Computed values

Sc5CN4 in I4/m; DFT-r2SCAN; plasma frequency ωp: 3.33 eV; rms electron group velocity at EF: 4.16 ×10⁵ m/s; resistivity–mean free path product (ρλ): 20.1 ×10⁻¹⁶ Ω m²; lowest Drude plasma frequency: 2.71 eV; ħω_p (max): 4.32 eV; product of bulk resistivity and mean free path (ρ0λ) along the optimal axis: 11.6 ×10⁻¹⁶ Ω m²
Al5Ga2Ca2 in P4/mmm; DFT-r2SCAN; plasma frequency ωp: 5.25 eV; rms electron group velocity at EF: 8.29 ×10⁵ m/s; resistivity–mean free path product (ρλ): 15.5 ×10⁻¹⁶ Ω m²; lowest Drude plasma frequency: 3.90 eV; ħω_p (max): 5.80 eV; product of bulk resistivity and mean free path (ρ0λ) along the optimal axis: 13.0 ×10⁻¹⁶ Ω m²
Zr2CoNi9 in P4/mmm; DFT-r2SCAN; plasma frequency ωp: 2.49 eV; rms electron group velocity at EF: 1.94 ×10⁵ m/s; resistivity–mean free path product (ρλ): 22.1 ×10⁻¹⁶ Ω m²; lowest Drude plasma frequency: 2.12 eV; ħω_p (max): 2.65 eV; product of bulk resistivity and mean free path (ρ0λ) along the optimal axis: 18.5 ×10⁻¹⁶ Ω m²
Au5Pd6S in Immm; DFT-r2SCAN; plasma frequency ωp: 3.49 eV; rms electron group velocity at EF: 4.50 ×10⁵ m/s; resistivity–mean free path product (ρλ): 19.0 ×10⁻¹⁶ Ω m²; lowest Drude plasma frequency: 2.94 eV; ħω_p (max): 4.03 eV; product of bulk resistivity and mean free path (ρ0λ) along the optimal axis: 14.5 ×10⁻¹⁶ Ω m²
ZnPt2Ba6 in P-31m; DFT-r2SCAN; plasma frequency ωp: 1.88 eV; rms electron group velocity at EF: 3.77 ×10⁵ m/s; resistivity–mean free path product (ρλ): 53.7 ×10⁻¹⁶ Ω m²; lowest Drude plasma frequency: 1.66 eV; ħω_p (max): 2.27 eV; product of bulk resistivity and mean free path (ρ0λ) along the optimal axis: 38.4 ×10⁻¹⁶ Ω m²
Ru2In2Ga in P4/mbm; DFT-r2SCAN; plasma frequency ωp: 3.87 eV; rms electron group velocity at EF: 4.91 ×10⁵ m/s; resistivity–mean free path product (ρλ): 18.7 ×10⁻¹⁶ Ω m²; lowest Drude plasma frequency: 2.15 eV; ħω_p (max): 5.97 eV; product of bulk resistivity and mean free path (ρ0λ) along the optimal axis: 7.77 ×10⁻¹⁶ Ω m²
Ca2Sr3Ba2 in C2/m; DFT-r2SCAN; plasma frequency ωp: 1.50 eV; rms electron group velocity at EF: 3.09 ×10⁵ m/s; resistivity–mean free path product (ρλ): 74.7 ×10⁻¹⁶ Ω m²; lowest Drude plasma frequency: 1.30 eV; ħω_p (max): 1.64 eV; product of bulk resistivity and mean free path (ρ0λ) along the optimal axis: 62.5 ×10⁻¹⁶ Ω m²
PdPrSb in P63/mmc; DFT-r2SCAN; plasma frequency ωp: 1.75 eV; rms electron group velocity at EF: 2.71 ×10⁵ m/s; resistivity–mean free path product (ρλ): 64.2 ×10⁻¹⁶ Ω m²; lowest Drude plasma frequency: 1.17 eV; ħω_p (max): 1.98 eV; product of bulk resistivity and mean free path (ρ0λ) along the optimal axis: 53.0 ×10⁻¹⁶ Ω m²
Fe in Cmcm; DFT-r2SCAN; plasma frequency ωp: 7.18 eV; rms electron group velocity at EF: 5.64 ×10⁵ m/s; resistivity–mean free path product (ρλ): 6.65 ×10⁻¹⁶ Ω m²; lowest Drude plasma frequency: 7.02 eV; ħω_p (max): 7.31 eV; product of bulk resistivity and mean free path (ρ0λ) along the optimal axis: 6.52 ×10⁻¹⁶ Ω m² [expt.: Fe (Im-3m): plasma energy = 4.1 eV]
Sn2GaSc6 in P-62m; DFT-r2SCAN; plasma frequency ωp: 2.01 eV; rms electron group velocity at EF: 2.73 ×10⁵ m/s; resistivity–mean free path product (ρλ): 35.3 ×10⁻¹⁶ Ω m²; lowest Drude plasma frequency: 1.37 eV; ħω_p (max): 2.89 eV; product of bulk resistivity and mean free path (ρ0λ) along the optimal axis: 17.0 ×10⁻¹⁶ Ω m²
Mg3SrGe2 in C2/m; DFT-r2SCAN; plasma frequency ωp: 2.56 eV; rms electron group velocity at EF: 4.56 ×10⁵ m/s; resistivity–mean free path product (ρλ): 37.1 ×10⁻¹⁶ Ω m²; lowest Drude plasma frequency: 1.22 eV; ħω_p (max): 3.12 eV; product of bulk resistivity and mean free path (ρ0λ) along the optimal axis: 26.5 ×10⁻¹⁶ Ω m²
Ga2Sc5Te in I4/mcm; DFT-r2SCAN; plasma frequency ωp: 1.89 eV; rms electron group velocity at EF: 2.06 ×10⁵ m/s; resistivity–mean free path product (ρλ): 31.4 ×10⁻¹⁶ Ω m²; lowest Drude plasma frequency: 1.86 eV; ħω_p (max): 1.95 eV; product of bulk resistivity and mean free path (ρ0λ) along the optimal axis: 31.2 ×10⁻¹⁶ Ω m²